r²SCAN gives ordered Sn0.25Ge0.25Si0.5 (space group I-42d) (remark: signs depend on the cell's orientation) a piezoelectric strain coefficient (d14) of 0.6 pC/N and a piezoelectric strain coefficient (d36) of 0.3 pC/N.